Simulation summary

## Cd2SeTe in R3m
PET-MAD-S 1.6 (machine-learned potential) results
volume of the conventional unit cell (hexagonal axes): 767.0 Å³
number of atoms in the cell: 24

## Ag$_{3}$BiSe$_{4}$ in No. 7
PET-OMat-S (machine-learned potential) results
volume of the conventional unit cell: 467.0 Å³
number of atoms in the cell: 16

## Ba$_{6}$Ca$_{2}$Bi$_{3}$AsSe$_{2}$ in No. 5
r2SCAN results
volume of the conventional unit cell: 1077 Å³
number of atoms in the cell: 28
volume per atom: 38.48 Å³

## V$_{4}$W$_{2}$MnFe in No. 25
r2SCAN results
remark: doubtful: the cells may be in different spin or electronic states, so their differences needn't come from the stated change
volume of the conventional unit cell (Z = 1): 109.2 Å³
volume per atom: 13.65 Å³

## (B$_{3}$P$_{4}$H$_{16}$)(BF$_{4}$) in No. 1
r²SCAN+rVV10 results
volume of the conventional unit cell (28 atoms): 296.2 Å³

## HfZr$_{2}$MoN$_{4}$ in No. 10
PBEsol results
volume of the conventional unit cell: 89.48 Å³
number of atoms in the cell: 8
volume per atom: 11.19 Å³

## 3C-germanium carbide
AM05 results
volume of the conventional unit cell: 96.87 Å³
number of atoms in the cell: 8

## silver tellurite in No. 14
r2SCAN results
volume of the conventional unit cell (Z = 4): 367.0 Å³

## TiPt$_{6}$Ga in No. 123
PBEsol results
volume of the conventional unit cell (8 atoms): 118.3 Å³

## Au$_{3}$InBi$_{4}$ in No. 164
PBEsol results
volume of the conventional unit cell: 422.5 Å³
number of atoms in the cell: 16

## Cr$_{2}$AuSe$_{4}$ in No. 227
HSE06 results
volume of the conventional unit cell: 1206 Å³
number of atoms in the cell: 56
volume per atom: 21.54 Å³

## FeAl$_{24}$B$_{7}$N$_{32}$ in No. 1
r2SCAN results
volume of the conventional unit cell: 624.0 Å³
number of formula units Z: 1